First-principles data

Formula  Space group  Functional  Formation energy [eV per atom]
LiInP₂Se₆  P3̄1c  r2SCAN+rVV10  -0.5